Simulation summary

Q: What does DFT-r2SCAN give for PtH [P63/mmc]?
A: The volume of the conventional unit cell (4 atoms) is 36.16 Å³.

Task: estimate the MACE-MPA-0 (machine-learned potential) result for hexagonal GaRuU [P6̄2m].
Answer: volume of the conventional unit cell 164.6 Å³ and number of formula units Z 3

Q: What does r2SCAN+U give for orthorhombic BaCuO₂ (barium cuprate) [Cmcm]?
A: The volume of the conventional unit cell (16 atoms) is 263.8 Å³.

Q: What does DFT-PBE give for CaMgPt6O8 [Pm-3]?
A: The volume of the conventional unit cell (16 atoms) is 197.2 Å³.

Q: What does DFT-r2SCAN give for trigonal Zn₂CdMgTe₄ [P3m1]?
A: The volume of the conventional unit cell is 251.9 Å³ and the number of formula units Z is 1.

Q: What does vdW-DF3-opt2 give for rhombohedral Ga₂SrAs₂ [R3̄m]?
A: The volume of the conventional unit cell (hexagonal axes) is 368.5 Å³ and the number of formula units Z is 3.

Q: What does r2SCAN+D4 give for monoclinic AgSr₅O₆ [C2/m]?
A: The volume of the conventional unit cell (Z = 2) is 393.5 Å³.

Task: estimate the DFT-PBEsol result for monoclinic CuYCaS₃ [C2/m].
Answer: volume of the conventional unit cell (24 atoms) 484.3 Å³